First-principles data

Fe5P4O16 in P-1 | Boltzmann equation in r2SCAN+U (remark: without scattering by spins) | κ_lat anisotropy ratio (max/min) at 300 K from BTE calculations using r2SCAN with a Hubbard U correction: 1.66 | r2SCAN+U BTE phonon thermal conductivity κph in the direction of poorest heat conduction at 300 K: 1.73 W/(m·K) | average κ_lat (r2SCAN+U, 300 K): 2.18 W/(m·K)
ordered K0.5Na0.5NiO2 in C2/m | Boltzmann equation in r2SCAN+U (remark: without scattering by spins) | κ_lat anisotropy ratio (max/min) at 300 K from BTE calculations using r2SCAN with a Hubbard U correction: 4.30 | r2SCAN+U BTE phonon thermal conductivity κph in the direction of poorest heat conduction at 300 K: 5.38 W/(m·K) | average κ_lat (r2SCAN+U, 300 K): 12.32 W/(m·K)